Simulation summary

We ran r2SCAN on CoVHf in No. 38 and found that its nearest-neighbour V–Co distance is 2.40 angstrom, its nearest-neighbour Hf–Co distance is 2.81 angstrom and its closest Hf–Hf contact distance is 2.86 angstrom. When Cu_Rh (site 3 of 3) in Pt₂Rh₃Ru₅ in No. 156 (8.33% Cu substitution) is calculated with r2SCAN, the a-axis length is 2.718 angstrom, the lattice parameter c is 21.76 angstrom, the mean dopant–neighbour distance over the 12 closest atoms is 2.698 angstrom and the relative change in volume per atom is -0.289 %. When SnGaCu in No. 69 is calculated with r2SCAN, the ΔE_f is 0.11 eV atom⁻¹. When PbSi₅Ge₆ in No. 156 is calculated with MACE-MPA-0 (machine-learned potential), the cell volume per atom is 23.3 Å³ per atom.